Calculated properties

Pt2NiAgAl8 (P2/m)
functional: EAM (force field)
volume of the unit cell (12 atoms): 183.8 Å³
volume per atom: 15.31 Å³